DFT results

MnCrNbO<sub>6</sub> in P4<sub>2</sub>nm by r2SCAN+U and HSE06 (remark: signs depend on the cell's orientation) → piezoelectric matrix element d<sub>15</sub> (strain-charge form) -3.9 pC/N, piezoelectric matrix element d<sub>31</sub> (strain-charge form) -0.5 pC/N, piezoelectric matrix element d<sub>33</sub> (strain-charge form) 0.8 pC/N
CuMoO4-III in P-1 by AM05 → near-Fermi-level density of states (DOS, window half-width ≈ 0.4 eV) 0.408 states/eV per atom, max. atomic spin moment m<sub>s</sub> 0.002 Bohr magnetons
ordered Mg<sub>0.25</sub>Hg<sub>0.75</sub>Te in P3m1 by DFT (PBEsol) → lowest zone-centre optic mode frequency (negative when imaginary) 17.99 cm^-1
Sr(IO3)2·H2O in C2/c, electrons by r2SCAN + SOC → peak thermoelectric power factor per relaxation time at room temperature 13 ×10¹⁰ W/(m K² s), peak thermoelectric power factor per relaxation time at 600 K 29 ×10¹⁰ W/(m K² s), peak thermoelectric power factor per relaxation time at 900 K 38 ×10¹⁰ W/(m K² s)
AcPdRuO6 in P-31c by r2SCAN meta-GGA → 4d-projected electron count per Ru site in the occupied bands 5.5, DOS-weighted average of E − E<sub>VBM</sub> over occupied Ru 4d states -4.10 eV, 2p-projected electron count per O site in the occupied bands 4.7, DOS-weighted average of E − E<sub>VBM</sub> over occupied O 2p states -3.12 eV
Lu6WO12 in R-3, Cl on O's site, site 18f at 0.03 0.18 0.89, in the growth that favours it most by r2SCAN with HSE06 band edges (remark: further charges may be stable) → defect formation energy at the valence band maximum (q = 0) 2.43 eV
Ni4Be4P in R3m by r2SCAN meta-GGA → electron-phonon resistivity at 300 K 13 μΩ-cm
CsEuTe<sub>3</sub>O<sub>8</sub> in P-1 by r2SCAN meta-GGA → conduction-band density-of-states effective mass 14 m_e, N<sub>c</sub> at room temperature 1.3e+21 per cm³, separation between the lowest conduction band and the next one of the same spin 0.46 eV, separation between E<sub>c</sub>↑ and E<sub>c</sub>↓ 3.51 eV, hole effective mass m<sub>p</sub>* 6.8 m_e, hole DOS mass m<sub>dh</sub> 4.1 m_e